Calculated properties

## MgAl2HfN4 (R-3m, rhombohedral)
r2SCAN results
cell volume (hexagonal axes): 265.0 Å³
number of atoms in the cell: 24
volume per atom: 11.04 Å³

## Sr2CaLa2Zr3O12 (P1, triclinic)
r2SCAN results
cell volume: 284.6 Å³
number of atoms in the cell: 20

## AgV4S8 (Pm, monoclinic)
r2SCAN+rVV10 results
cell volume (Z = 1): 230.9 Å³
volume per atom: 17.76 Å³

## MgAlSbSe (Pmn21)
r2SCAN+rVV10 results
cell volume (Z = 2): 222.2 Å³
volume per atom: 27.78 Å³

## YTi2Ge2 (I4/mmm, tetragonal)
r2SCAN results
cell volume: 191.9 Å³
number of formula units Z: 2

## TaRhNi2 (P4/mmm, tetragonal)
HSE06 results
cell volume (4 atoms): 51.09 Å³

## Zr6PdZn (Pm-3, cubic)
PBEsol results
cell volume (8 atoms): 158.3 Å³

## majindeite (Mg2Mo3O8)
r2SCAN+U results
cell volume: 285.2 Å³
number of atoms in the cell: 26
volume per atom: 10.97 Å³

## AlB2-type ZrB2
SCAN results
cell volume (3 atoms): 30.71 Å³

## wurtzite GaAs (P63mc, hexagonal)
LDA results
cell volume (Z = 2): 89.25 Å³
volume per atom: 22.31 Å³

## USi3 (Pm-3m, cubic)
PET-MAD-S 1.6 (machine-learned potential) results
cell volume: 64.24 Å³
number of formula units Z: 1
volume per atom: 16.06 Å³

## Mg2MnSe3 (Imm2, orthorhombic)
LDA results
cell volume: 295.2 Å³
number of formula units Z: 2

## PtTa2Te6 (C2/m)
LDA results
cell volume (18 atoms): 450.3 Å³

## Mg2Cu (Fddd, orthorhombic)
r2SCAN results
cell volume (Z = 16): 848.1 Å³

## WTe2 (C2/m, monoclinic)
r2SCAN+rVV10 results
cell volume: 316.8 Å³
number of formula units Z: 4
volume per atom: 26.40 Å³

## CoPSe3 (R-3, rhombohedral)
r2SCAN+rVV10 results
cell volume (hexagonal axes): 602.6 Å³
number of atoms in the cell: 30